{"formula": "UFe4C4", "sg": "#87", "xc": "LDA", "theoretical bandgap [eV]": 0.00}
{"formula": "MnIr4", "sg": "#87", "xc": "r2SCAN", "B0 [GPa]": 298}
{"formula": "MgCo6As3P", "sg": "Amm2", "xc": "r2SCAN", "cell volume per atom [Å³/atom]": 12.4}
{"formula": "RbNbO3", "sg": "R3m", "xc": "r2SCAN, of the electrons alone, at long wavelengths", "birefringence magnitude": 0.135, "index of refraction (n)": 2.163}
{"formula": "Na2FeSnF6", "sg": "P1", "xc": "r2SCAN+U shifted to the HSE06 gap", "refractive index n at 50° from [100] (λ = 589 nm)": 1.67, "refractive index for 589 nm light polarised at an angle of 21° to the b-axis": 1.67, "589 nm index of refraction with vibration direction nearly normal to (001)": 1.69}
{"formula": "Ti3Ni2RhGa3", "sg": "P-62m", "xc": "r2SCAN", "number of electrons in occupied 4s states per Ga atom": 1.2, "gallium 4s band centre (filled states only, Fermi level at zero) [eV]": -7.25, "number of electrons in occupied 4p states per Ga atom": 2.5, "gallium 4p band centre (filled states only, Fermi level at zero) [eV]": -3.24}
{"formula": "ZnIn2Cl4", "sg": "C2/m", "xc": "rVV10", "frequency of the lowest Γ-point optical mode (negative values denote imaginary frequencies) [cm-1]": 33.04}
{"formula": "scheelite-type hafnium germanate", "xc": "HSE06+BSE", "binding energy Eb of the lowest-energy direct exciton [eV]": 0.438, "energy of the first bright exciton [eV]": 5.855, "onset of the high-absorption region (α ≥ 10/μm) [eV]": 5.707, "589 nm reflectivity [%]": 12.77, "refractive index n (λ = 589 nm)": 2.112}